[r²SCAN+rVV10] C12H11ClN4O2 (P-1): average Bader volume of C = 9.1 Å^3, average Bader volume of H = 6.3 Å^3, average Bader volume of O = 16.9 Å^3, average Bader volume of N = 12.5 Å^3, average Bader volume of Cl = 32.3 Å^3
[r2SCAN] Pt₁₂NbSc₃ (P4/mmm): average Bader volume of Sc = 9.1 Å^3, average Bader volume of Nb = 11.5 Å^3, average Bader volume of Pt = 17.7 Å^3
[r²SCAN+rVV10] Cs3YSc2Se6 (C2/m): average Bader volume of Cs = 35.3 Å^3, average Bader volume of Y = 15.2 Å^3, average Bader volume of Sc = 11.1 Å^3, average Bader volume of Se = 35.7 Å^3
[r2SCAN] TaAg₂SbO₆ (Fm3̄m): average Bader volume of Ag = 17.0 Å^3, average Bader volume of Ta = 8.7 Å^3, average Bader volume of Sb = 8.3 Å^3, average Bader volume of O = 11.9 Å^3
[r2SCAN] Al₃AcCaO₇ (Cmm2): average Bader volume of Ca = 12.6 Å^3, average Bader volume of Al = 3.5 Å^3, average Bader volume of Ac = 21.5 Å^3, average Bader volume of O = 16.7 Å^3
[r²SCAN+rVV10] AlKTe₂ (I4/mcm): average Bader volume of K = 21.2 Å^3, average Bader volume of Al = 8.4 Å^3, average Bader volume of Te = 48.6 Å^3
[r2SCAN] BaIrAs2 (Cmcm): average Bader volume of Ba = 25.0 Å^3, average Bader volume of Ir = 21.6 Å^3, average Bader volume of As = 22.6 Å^3
[r2SCAN] InB3O6 (C2): average Bader volume of In = 12.9 Å^3, average Bader volume of B = 1.5 Å^3, average Bader volume of O = 16.5 Å^3
[r2SCAN] VNi3Al2 (P4/mmm): average Bader volume of V = 10.4 Å^3, average Bader volume of Ni = 16.6 Å^3, average Bader volume of Al = 5.7 Å^3
[r2SCAN] Zr₄NS₅ (C2/m): average Bader volume of Zr = 12.7 Å^3, average Bader volume of N = 14.2 Å^3, average Bader volume of S = 25.2 Å^3
[r2SCAN] InAgCa₄ (P2₁/m): average Bader volume of Ca = 18.3 Å^3, average Bader volume of Ag = 52.4 Å^3, average Bader volume of In = 63.3 Å^3
[r²SCAN+rVV10] C6H4ClCu2N5 (Cc): average Bader volume of Cu = 15.3 Å^3, average Bader volume of C = 9.2 Å^3, average Bader volume of N = 11.7 Å^3, average Bader volume of H = 5.4 Å^3, average Bader volume of Cl = 25.8 Å^3
[r²SCAN+rVV10] Fr₂H₂Se (C2/c): average Bader volume of Fr = 43.2 Å^3, average Bader volume of H = 9.6 Å^3, average Bader volume of Se = 47.4 Å^3
[r2SCAN] GaCuPd₄As (P4/mmm): average Bader volume of Pd = 16.7 Å^3, average Bader volume of Cu = 11.3 Å^3, average Bader volume of Ga = 11.8 Å^3, average Bader volume of As = 15.2 Å^3
[r2SCAN] SnNb (Cmcm): average Bader volume of Nb = 17.6 Å^3, average Bader volume of Sn = 23.6 Å^3
[r2SCAN] CuMnSrAs₂ (I4̄m2): average Bader volume of Sr = 19.6 Å^3, average Bader volume of Mn = 13.1 Å^3, average Bader volume of Cu = 14.6 Å^3, average Bader volume of As = 27.8 Å^3
[r2SCAN] MgMoRh6 (P4/mmm): average Bader volume of Mg = 4.9 Å^3, average Bader volume of Mo = 12.3 Å^3, average Bader volume of Rh = 15.9 Å^3
[r²SCAN+U] FeSe4O10 (Pnc2): average Bader volume of Fe = 7.6 Å^3, average Bader volume of Se = 13.6 Å^3, average Bader volume of O = 14.9 Å^3
[r²SCAN+rVV10] C22H24N4NiO8 (P-1): average Bader volume of N = 12.2 Å^3, average Bader volume of H = 4.6 Å^3, average Bader volume of Ni = 8.9 Å^3, average Bader volume of C = 10.1 Å^3, average Bader volume of O = 17.0 Å^3
[r2SCAN] NiAs-type cobalt monoantimonide: average Bader volume of Co = 12.6 Å^3, average Bader volume of Sb = 20.9 Å^3
[r²SCAN+rVV10] struvite-type TlMgPO₄·6H₂O: average Bader volume of Tl = 32.8 Å^3, average Bader volume of Mg = 4.6 Å^3, average Bader volume of H = 1.5 Å^3, average Bader volume of P = 2.8 Å^3, average Bader volume of O = 17.0 Å^3
[r2SCAN] RhEu₃ (Pnma): average Bader volume of Eu = 28.8 Å^3, average Bader volume of Rh = 37.0 Å^3
[r2SCAN] CoMnGe (P6̄2m): average Bader volume of Mn = 10.8 Å^3, average Bader volume of Co = 12.5 Å^3, average Bader volume of Ge = 14.7 Å^3
[r2SCAN] Ag₂Te₄O₁₁ (P1̄): average Bader volume of Ag = 18.3 Å^3, average Bader volume of Te = 11.8 Å^3, average Bader volume of O = 12.8 Å^3
[r²SCAN+rVV10] TlLi₂Br₃ (P4̄m2): average Bader volume of Li = 3.8 Å^3, average Bader volume of Tl = 30.1 Å^3, average Bader volume of Br = 40.6 Å^3
[r2SCAN] ReSr₃H₇ (P6₃/mmc): average Bader volume of Sr = 20.1 Å^3, average Bader volume of Re = 19.4 Å^3, average Bader volume of H = 12.2 Å^3
[r²SCAN+rVV10] NaCl-type neodymium antimonide: average Bader volume of Nd = 21.9 Å^3, average Bader volume of Sb = 42.7 Å^3
[r2SCAN] Mg₂K₂PoO₆ (C2/m): average Bader volume of K = 18.6 Å^3, average Bader volume of Mg = 4.8 Å^3, average Bader volume of Po = 11.9 Å^3, average Bader volume of O = 16.3 Å^3
[r2SCAN] ordered Hf₀.₂Ti₀.₈Zn (P4/mmm): average Bader volume of Hf = 16.4 Å^3, average Bader volume of Ti = 12.1 Å^3, average Bader volume of Zn = 18.4 Å^3
[r²SCAN+rVV10] InLaBa₂Te₄ (P2/m): average Bader volume of Ba = 29.6 Å^3, average Bader volume of La = 24.7 Å^3, average Bader volume of In = 29.9 Å^3, average Bader volume of Te = 50.3 Å^3
[r2SCAN] AuCoCa₂N (P4/mmm): average Bader volume of Ca = 13.0 Å^3, average Bader volume of Co = 17.3 Å^3, average Bader volume of Au = 32.6 Å^3, average Bader volume of N = 13.8 Å^3
[r2SCAN] InZr₂Sc₃ (Pmc2₁): average Bader volume of Sc = 14.8 Å^3, average Bader volume of Zr = 31.0 Å^3, average Bader volume of In = 34.6 Å^3